Computed values

| Compound | Space group | Functional | N(EF) [per eV per atom] |
|---|---|---|---|
| Sc2AuAl | P4/mmm | r²SCAN | 0.51 |
| Sc4C2O | R-3m | r²SCAN | 0.32 |
| Y2Pt4Al3Sn | P-4m2 | r²SCAN | 0.43 |
| La2YIr | Pnma | r²SCAN | 0.90 |
| Sr2Sn3 | Immm | r²SCAN | 0.47 |
| Ba3Ir2Ga3 | Cmcm | r²SCAN | 0.58 |
| Ba3Zn2Ga2 | C2/m | r²SCAN | 0.78 |
| LaRuIrSi2 | I-4m2 | r²SCAN | 0.45 |
| La3Al2Si4 | C2/m | r²SCAN | 0.46 |
| YSc3Mg12 | P4/mmm | r²SCAN | 0.88 |
| CaMgPtSn | Cmc2_1 | r²SCAN | 0.36 |
| Ba4SrAl6 | P-6m2 | r²SCAN | 0.77 |